Computed values

Crystal  Space group  Functional  Remark  Net magnetic moment [μB per formula unit]
Mg2Sc2MnS6 (magnesium scandium manganese sulfide)  C2/m  TASK  other calculations of this phase find no net moment  5.00